DFT results

MACE-MPA-0 (machine-learned potential) predicts that Nb2Sr2S7 [Cmc21, orthorhombic] (remark: doubtful: it relaxed to a cell whose proportions differ from the given one's by over 8%) has a unit cell volume (44 atoms) of 1102 Å³.

r²SCAN gives V6GeSi [Pm-3, cubic] a unit cell volume of 104.2 Å³ and a number of formula units Z of 1.

PBE+D4 gives K4LiGaF8 [C2/m] a unit cell volume of 436.9 Å³ and a number of atoms in the cell of 28.

HSE gives VGeO4 [I41md, tetragonal] a unit cell volume (Z = 4) of 227.1 Å³.